Calculated properties

Formula  Symmetry  Case  Theory  Remark  Result
kesterite Cu2ZnGeTe4  -  -  HSE06  -  calculated bandgap energy 0.55 eV
ordered Mg0.5Zn0.5O  P4/nmm  4 + 4 superlattice  optB88-vdW  -  cell volume per atom 9.9 Å^3/atom
Hf2N2S  Immm  -  r²SCAN with HSE06 band edges  -  Fermi-level limit for hole doping measured upward from the top of the valence band 0.47 eV; n-type doping limit below the CBM -0.07 eV
Ag2CuPO4  P1  -  r²SCAN + SOC  The undoped crystal's own electrons and holes change the coefficient by 10 μV/K or more up to 10¹⁹ per cm³ at 600 K and up to 10²⁰ at 900 K, and the second set's often at heavier doping and lower temperature too. Those values, of which some even have their sign reversed, hang on the gap, and on giving electrons and holes the same relaxation time. r2SCAN usually makes a gap too narrow. HSE06 gives these bands a gap of 1.60 eV  Seebeck coefficient along the most conductive principal axis at 600 K without doping -399 μV K⁻¹; Seebeck coefficient along the most conductive principal axis at 900 K without doping -303 μV K⁻¹; Seebeck coefficient α without doping (second most conductive axis, T = 600 K) -309 μV K⁻¹; Seebeck coefficient α without doping (second most conductive axis, T = 900 K) -248 μV K⁻¹; undoped Seebeck coefficient along the third-best conducting direction at 600 K -376 μV K⁻¹; undoped Seebeck coefficient along the third-best conducting direction at 900 K -311 μV K⁻¹
GaZr2(PO4)3  R-3c  holes  HSE06 + SOC  The holes are so heavy that they may hop rather than move in bands, which the calculation assumes  thermoelectric power at 300 K and a carrier density of 1e+18 cm⁻³ 732 μV K⁻¹; thermoelectric power at 300 K and a carrier density of 1e+19 cm⁻³ 534 μV K⁻¹; thermoelectric power at 300 K and a carrier density of 1e+20 cm⁻³ 335 μV K⁻¹; thermoelectric power at 300 K and a carrier density of 1e+21 cm⁻³ 135 μV K⁻¹
RbNaLi6Si2O8  C2/m  -  r2SCAN  -  electron effective mass m* 0.55 m_0
Fe2Co  P-3m1  -  r2SCAN  -  density of electronic states at ε_F 0.39 per eV per atom
Pt8Al2Sb  C2/m  -  r2SCAN  metallic, and in good metals electrons carry most of the heat  bulk/shear modulus ratio 4.37; longitudinal sound velocity v_L 3.81 km s⁻¹; transverse acoustic velocity 1.60 km s⁻¹; average speed of sound 1.80 km s⁻¹; Θ_D 214 K; minimum lattice thermal conductivity 0.62 W/m-K
Sr3Mg2Cu2Sb4  P-3m1  -  r²SCAN+rVV10 and r²SCAN  -  strongest IR peak position 242 cm^-1; integrated intensity of the strongest infrared absorption band 709 km/mol; total integrated IR intensity 2130 km/mol; highest polar LO phonon frequency 267 cm^-1
CuPdO2  Pmna  -  r²SCAN+U  -  modulus of rigidity (G) 41 GPa; Young's modulus 115 GPa
Ni2IrPdAl4  R-3m  -  r2SCAN  -  reflectance trough wavelength 490 nm; reflectivity at the dip wavelength 33 %
La2Bi2O7  Fd-3m  -  r2SCAN  -  calculated bandgap energy 0.00 eV
CaAl2Se4  P4/nbm  -  r²SCAN+rVV10  -  conduction-band density-of-states effective mass 0.46 m_0; conduction-band effective DOS at 300 K 7.8e+18 cm^-3; energy distance from the lowest conduction band to the next 0.88 eV; m_h* 0.74 m_0; hole DOS mass m_dh 2.2 m_0; effective density of states in the valence band at 300 K 8.4e+19 cm^-3
Ce3NiPt2Pb2Sn  Amm2  -  r2SCAN  -  occupation n_5d per Pt atom 8.9; Pt 5d-band center vs. E_F (occupied states) -3.56 eV; occupation n_6s per Pb atom 1.5; Pb 6s-band center vs. E_F (occupied states) -8.97 eV; occupation n_6p per Pb atom 2.7; Pb 6p-band center vs. E_F (occupied states) -2.68 eV
Al2WO6  P42/mnm  temperature: 300, grain: 20  r2SCAN  -  lattice contribution to the thermal conductivity at 300 K, maximized over direction (Boltzmann equation, r2SCAN functional) 14.65 W/m-K; average LTC at 300 K excluding isotope scattering, from r2SCAN Boltzmann transport calculations 14.19 W/m-K; proportion of heat-carrying phonon scattering due to four-phonon interactions in an r2SCAN BTE calculation at 300 K 3.4 %; κ-weighted median phonon MFP (r2SCAN, BTE, 300 K) 59.6 nm; lattice contribution to the thermal conductivity along a at 300 K (Boltzmann transport, r2SCAN functional) 14.65 W/m-K; r2SCAN lattice thermal conductivity κ_L in the b direction at 300 K from the phonon Boltzmann equation 14.65 W/m-K
BaPt3GaSi  Cmcm  -  r2SCAN  -  reflectance at 450 nm 40 %; reflectance at 550 nm 40 %; reflectance at 633 nm 47 %; reflectance at 650 nm 48 %
wurtzite AlN  P63mc  C substituting for N complexed with Ga substituting for Al (CN–GaAl)  HSE06  C_N–Ga_Al(+5) may not be converged; shallow levels aren't counted  highest stable charge state 5 e
Zn3CrN4  Pmn21  at 300 K  r2SCAN  -  lattice thermal conductivity κ_L in the a direction 29 W/m-K; lattice contribution to the b-axis thermal conductivity 27 W/m-K; κ_L along c 31 W/m-K
LiCaMgSiN3  C2/m  -  r2SCAN  -  bulk/shear modulus ratio 1.53; longitudinal sound velocity v_L 8.44 km s⁻¹; transverse acoustic velocity 4.99 km s⁻¹; average speed of sound 5.53 km s⁻¹; Θ_D 728 K; minimum lattice thermal conductivity 2.0 W/m-K
YAlO3(100)/RbSmO2(10-14) interface, coincidence cell 2  -  -  r²SCAN+rVV10  -  work of separation W_sep 1.14 J/m^2; shortest interfacial contact distance 2.18 Å; interfacial dipole shift 2.14 eV
Sr3RhC4  C2/m  -  r2SCAN  -  ε″ (interband, 0.5 eV) 16; ε″ (interband, 0.75 eV) 8.0; ε″ (interband, 1 eV) 3.5; ε″ (interband, 1.25 eV) 2.7; ε″ (interband, 1.5 eV) 4.2; ε″ (interband, 2 eV) 4.9
Tb3Cu3Sb4  I-43d  native Tb interstitial (Tb(i))  r²SCAN with HSE06 band edges  4f levels left out  charge-state transition level (3+/2+) referenced to the VBM 0.43 eV; charge-state transition level (3+/2+) under the CBM 0.15 eV
Al0.625Ga0.375As0.5Sb0.5/Ga0.5In0.5As heterojunction, (001) orientation, at the in-plane lattice constant of InP  -  -  HSE06 + SOC  -  ΔE_c (Ga0.5In0.5As relative to Al0.625Ga0.375As0.5Sb0.5) -1.00 eV; ΔE_v (Al0.625Ga0.375As0.5Sb0.5 relative to Ga0.5In0.5As) 0.0940 eV; calculated E_g(Al0.625Ga0.375As0.5Sb0.5) 1.56 eV; calculated E_g(Ga0.5In0.5As) 0.652 eV
AlCrS3  Pnma  -  HSE06  -  calculated E_g (direct) 3.07 eV
Ba2In2O5  Pmm2  (100) surface, ending in Ba2O2 over In2O3, from the bulk band edges  r2SCAN  -  VBM depth below vacuum 2.53 eV
BiGaAl2O6  C2/c  -  r2SCAN  -  electron m* at 15° relative to [101] 0.82 m_0; electron m* at 7° relative to [10−1] 1.5 m_0; electron effective mass along b 6.2 m_0
Hf2ZrN4  Cmcm  -  Boltzmann equation in r²SCAN  -  κ_L,max/κ_L,min at 300 K (r2SCAN, BTE) 2.39; κ_lat along the lowest-conductivity axis (T = 300 K, BTE, r²SCAN) 8.22 W/m-K; r2SCAN average phonon linewidth-to-frequency ratio at 300 K 1.7 %; BTE-calculated mean phonon thermal conductivity κ_ph at 300 K using the r²SCAN functional 12.49 W/m-K
Nb3Ga4  Immm  -  PBEsol  -  ΔH_f -0.23 eV per atom
MgSnO3  R3c  -  r2SCAN  -  √⟨u²⟩ per Cartesian component for Mg at 0 K 0.049 Å; √⟨u²⟩ per Cartesian component for Sn at 0 K 0.029 Å; √⟨u²⟩ per Cartesian component for O at 0 K 0.052 Å
YSiTe3  P-31m  -  HSE06 + SOC  -  relaxation-time-normalized electrical conductivity of the undoped crystal at 600 K 6e-05 ×10¹⁸ per Ω m s; relaxation-time-normalized electrical conductivity of the undoped crystal at 900 K 0.0056 ×10¹⁸ per Ω m s
BeCN2  I-42d  vacant Be site (VBe)  r²SCAN with HSE06 band edges  -  charge-state transition level (-/2-) referenced to the VBM 2.39 eV; charge-state transition level (-/2-) under the CBM 3.41 eV
Li3PrSb2  P-3m1  -  r2SCAN  -  DOS at E_F with SOC 0.03 per eV per atom